Calculations on TlAgMn2Br6 (C2/c, no. 15) with r2SCAN+U+rVV10 yield a mean Bader charge on thallium atoms of 0.70 e, a mean Bader charge on silver atoms of 0.51 e, a mean Bader charge on manganese atoms of 1.32 e and a mean Bader charge on bromine atoms of -0.64 e.
Calculations on C14H15AlBCl4NO2 (P-1, no. 2) with r2SCAN+rVV10 yield a mean Bader charge on nitrogen atoms of -1.09 e, a mean Bader charge on hydrogen atoms of 0.11 e, a mean Bader charge on aluminum atoms of 2.46 e, a mean Bader charge on boron atoms of 2.26 e, a mean Bader charge on carbon atoms of 0.06 e and a mean Bader charge on oxygen atoms of -1.37 e.
Calculations on Ti5Al (P-62m, no. 189) with r²SCAN yield a mean Bader charge on titanium atoms of 0.24 e and a mean Bader charge on aluminum atoms of -1.17 e.
Calculations on C6H9F6NdO9 (P-1) with r2SCAN+rVV10 yield a mean Bader charge on neodymium atoms of 2.39 e, a mean Bader charge on hydrogen atoms of 0.47 e, a mean Bader charge on carbon atoms of 1.48 e, a mean Bader charge on oxygen atoms of -1.27 e and a mean Bader charge on fluorine atoms of -0.68 e.